First-principles data

DFT (r2SCAN) run on AlOs on amorphous Al2O3 (remark: a learned potential made the glass) finished: metal work function after separation from the dielectric = 4.22 eV, unrelaxed work of separation = 2.06 J m⁻²
DFT (r2SCAN) run on crystalline W3Mo on amorphous ZrO2 with 4.5 O/nm² between them (remark: a learned potential made the glass) finished: metal work function after separation from the dielectric = 5.100 eV, unrelaxed work of separation = 2.157 J m⁻²
DFT (r2SCAN) run on Mn3Ta gate on a-ZrO2 (remark: a learned potential made the glass) finished: metal work function after separation from the dielectric = 4.157 eV, unrelaxed work of separation = 3.235 J m⁻²
DFT (r2SCAN) run on Al3Sc gate on a-HfO2 (remark: a learned potential made the glass) finished: metal work function after separation from the dielectric = 3.40 eV, unrelaxed work of separation = 2.38 J m⁻²
DFT (r2SCAN) run on crystalline VN gate on a-Al2O3 (remark: a learned potential made the glass) finished: metal work function after separation from the dielectric = 3.451 eV, unrelaxed work of separation = 1.320 J m⁻²
DFT (r2SCAN) run on crystalline MoRu gate on a-HfSiO4, interfacial oxygen 4.5 nm⁻² (remark: a learned potential made the glass) finished: metal work function after separation from the dielectric = 5.112 eV, unrelaxed work of separation = 1.417 J m⁻²
DFT (r2SCAN) run on crystalline Mo3NbN4 gate on a-Al2O3, interfacial oxygen 4.5 nm⁻² (remark: a learned potential made the glass) finished: metal work function after separation from the dielectric = 5.535 eV
DFT (r2SCAN) run on largely disordered LaNi gate on a-HfO2 (remark: a learned potential made the glass) finished: metal work function after separation from the dielectric = 2.715 eV, unrelaxed work of separation = 3.336 J m⁻²
DFT (r2SCAN) run on crystalline WC gate on a-ZrO2, interfacial oxygen 2 nm⁻² (remark: a learned potential made the glass) finished: metal work function after separation from the dielectric = 5.314 eV, unrelaxed work of separation = 2.897 J m⁻²
DFT (r2SCAN) run on W3Sr on amorphous Al2O3 (remark: a learned potential made the glass) finished: metal work function after separation from the dielectric = 2.549 eV, unrelaxed work of separation = 2.434 J m⁻²
DFT (r2SCAN) run on crystalline W3TiN4 on amorphous HfSiO4 with 4.5 O/nm² between them (remark: a learned potential made the glass) finished: metal work function after separation from the dielectric = 5.537 eV
DFT (r2SCAN) run on La3Ni gate on a-ZrO2 (remark: a learned potential made the glass) finished: metal work function after separation from the dielectric = 2.74 eV
DFT (r2SCAN) run on largely disordered OsZr gate on a-HfO2, interfacial oxygen 2 nm⁻² (remark: a learned potential made the glass) finished: metal work function after separation from the dielectric = 3.779 eV, unrelaxed work of separation = 4.409 J m⁻²